First-principles data

When CoAsO2Cl (space group P21/m) is calculated with r2SCAN+U, the Weiss constant θ is -18 K. We ran r2SCAN+U on SrMn2CrF8 (space group Cmmm) and found that its Weiss constant θ is -18 K. We ran r2SCAN on SrRuTaO6 (space group P312) and found that its Weiss constant θ is -71 K. When LiGdP2S6 (space group P-1) is calculated with r2SCAN, the Weiss constant θ is 1.5 K. We ran r2SCAN+U on Sr2CrO4 (space group P21/c) and found that its Weiss constant θ is -1.6 K. We ran r2SCAN on ScHf2Co (space group Cmcm) and found that its Weiss constant θ is 20 K. We ran r2SCAN on A15 Cr3Ge (remark: With all its spins parallel, the crystal lies 74 meV per spin above this order in r2SCAN, which is far less than in the model. So its spins don't follow the model, and none of these values can be relied on) and found that its Weiss constant θ is -2920 K. We ran r2SCAN on Bi3OsO7 (space group P21) and found that its Weiss constant θ is -612 K. When (NH4)2NaFeF6 (space group Fm-3m) is calculated with r2SCAN+U, the Weiss constant θ is -3.7 K. We ran r2SCAN+U+rVV10 on KNa2TiCl6 (space group P1) and found that its Weiss constant θ is 0.62 K. When Sc2MoCr (space group P4mm) is calculated with r2SCAN, the Weiss constant θ is 476 K and the spin wave (SW) bandwidth WSW is 316 meV. We ran r2SCAN on SrVRuAs2 (space group I-4m2) (remark: With all its spins parallel, the crystal lies 24 meV per spin above this order in r2SCAN, which is far more than in the model. So its spins don't follow the model, and none of these values can be relied on) and found that its Weiss constant θ is 224 K. When Cu3O2(AsO4) (space group Cmc21) is calculated with r2SCAN (remark: Some of its fitted couplings may be false, so none of these values can be relied on), the Weiss constant θ is 20 K. We ran r2SCAN on Sr2LaRuO6 (space group P21/c) and found that its Weiss constant θ is -145 K. When C22H24N4NiO8 (space group P-1) is calculated with r2SCAN+rVV10, the Weiss constant θ is -1.1 K. We ran r2SCAN+U on Li2Cr3WO8 (space group Cc) and found that its Weiss constant θ is -84 K. We ran r2SCAN+U+rVV10 on RbPbVBr6 (space group C2) and found that its Weiss constant θ is 7.9 K. We ran r2SCAN+U on rhombohedral cobalt zirconium hexafluoride and found that its Weiss constant θ is -4.5 K. We ran r2SCAN+U+rVV10 on Mn3GeI8 (space group R-3m) and found that its Weiss constant θ is -2.0 K. When Sn2MoO6 (space group P42/mnm) is calculated with r2SCAN+U, the Weiss constant θ is -36 K.